{"formula": "orthorhombic NiSi5P3", "sg": "F222, #22", "xc": "r²SCAN", "density [g/cm³]": 2.96, "energy above competing phases [meV/atom]": 94, "cohesive energy [eV/atom]": 4.38, "states at Fermi level [per eV per atom]": 0.21}
{"formula": "rocksalt muriate of potash", "xc": "PBE0", "calculated smallest direct gap [eV]": 7.348, "lab value": "band gap 8.5 eV (NaCl structure, approximate value)"}
{"formula": "rhombohedral InSCl", "sg": "R-3m, #166", "xc": "r²SCAN", "density-of-states mass of the holes [mₑ]": 3.80, "holes' distance to the next band at their edge [eV]": 0.00, "holes' least distance to the next band, among the states near their edge [eV]": 0.00}
{"formula": "Ba2FeO3", "sg": "P1", "xc": "r2SCAN+U", "formation energy [eV/atom]": -2.3}